compound  symmetry  theory  result
indium selenide chloride  P2₁/c  r²SCAN+rVV10  electron effective mass parallel to the layers 0.59 m0; m_e* (DOS) 1.2 m0; effective density of states in the conduction band at 300 K 3.2e+19 per cm³; CB1–CB2 separation 0.00 eV; valence-band hole effective mass 2.9 m0; in-plane m_h* 6.2 m0
TaOAt₂  C2/m  r²SCAN+rVV10  electron effective mass parallel to the layers 0.68 m0; m_e* (DOS) 1.1 m0; effective density of states in the conduction band at 300 K 3e+19 per cm³; CB1–CB2 separation 0.42 eV; valence-band hole effective mass 0.50 m0; in-plane m_h* 0.35 m0
C₁₆H₁₆CoN₂O₄  P-1  r²SCAN+rVV10  electron effective mass parallel to the layers 1.7 m0; m_e* (DOS) 2.6 m0; effective density of states in the conduction band at 300 K 1e+20 per cm³; energy of the next same-spin conduction band above the lowest conduction band 0.07 eV; hole DOS effective mass 19 m0; effective valence band density of states (300 K) 2.1e+21 per cm³
ZnSb₄(NH₃)₆S₇  P-1  r²SCAN+rVV10  electron effective mass parallel to the layers 0.55 m0; m_e* (DOS) 1.3 m0; effective density of states in the conduction band at 300 K 3.6e+19 per cm³; CB1–CB2 separation 0.10 eV; valence-band hole effective mass 6.0 m0; in-plane m_h* 4.8 m0
LiSn(NH₂)₃  P2₁/c  r²SCAN+rVV10  electron effective mass parallel to the layers 0.75 m0; m_e* (DOS) 1.3 m0; effective density of states in the conduction band at 300 K 3.7e+19 per cm³; CB1–CB2 separation 0.47 eV; valence-band hole effective mass 3.1 m0; in-plane m_h* 4.2 m0
iron(III) fluoride  C2/m  r²SCAN+U+rVV10  electron effective mass parallel to the layers 44 m0; m_e* (DOS) 23 m0; effective density of states in the conduction band at 300 K 2.8e+21 per cm³; energy of the next same-spin conduction band above the lowest conduction band 0.01 eV; valence-band hole effective mass 9.2 m0; in-plane m_h* 15 m0
Ca(BF4)2  C2/m  DFT (r2SCAN)  electron effective mass parallel to the layers 0.81 m0; m_e* (DOS) 0.76 m0; effective density of states in the conduction band at 300 K 1.7e+19 per cm³; CB1–CB2 separation 0.74 eV; valence-band hole effective mass 16 m0; in-plane m_h* 14 m0
InBr2Cl  Cm  r²SCAN+rVV10  electron effective mass parallel to the layers 0.48 m0; m_e* (DOS) 0.43 m0; effective density of states in the conduction band at 300 K 7.2e+18 per cm³; CB1–CB2 separation 0.52 eV; valence-band hole effective mass 2.7 m0; in-plane m_h* 1.9 m0
TiOI  Pmmn  r²SCAN+U+rVV10  electron effective mass parallel to the layers 0.88 m0; m_e* (DOS) 1.8 m0; effective density of states in the conduction band at 300 K 5.8e+19 per cm³; energy of the next same-spin conduction band above the lowest conduction band 0.98 eV; energy separation to the opposite-spin conduction band minimum 0.70 eV; valence-band hole effective mass 3.2 m0
SnWO4  P2/c  DFT (r2SCAN)  electron effective mass parallel to the layers 1.9 m0; m_e* (DOS) 4.8 m0; effective density of states in the conduction band at 300 K 2.6e+20 per cm³; CB1–CB2 separation 0.06 eV; valence-band hole effective mass 0.80 m0; in-plane m_h* 0.89 m0
SnTe₂S₆  C2/m  r²SCAN+rVV10  electron effective mass parallel to the layers 0.22 m0; m_e* (DOS) 0.54 m0; effective density of states in the conduction band at 300 K 9.9e+18 per cm³; CB1–CB2 separation 0.15 eV; valence-band hole effective mass 1.0 m0; in-plane m_h* 0.77 m0
BiInS  C2/m  r²SCAN+rVV10  electron effective mass parallel to the layers 0.14 m0; m_e* (DOS) 0.25 m0; effective density of states in the conduction band at 300 K 3.2e+18 per cm³; CB1–CB2 separation 0.67 eV; valence-band hole effective mass 0.33 m0; in-plane m_h* 0.22 m0